Simulation summary

[r²SCAN+U, at the ground state's structure] Na11La3H8O6 (space group Cmmm), site: La1: estimated EC − E_5d(Ce³⁺) = 0.46 eV
[r²SCAN+U, at the ground state's structure] BaAl2O(BO3)2 (space group R32): estimated EC − E_5d(Ce³⁺) = 1.42 eV
[r²SCAN+U, at the ground state's structure] CaLa2Gd2MgSi2O12 (space group I41/acd): estimated EC − E_5d(Ce³⁺) = 0.28 eV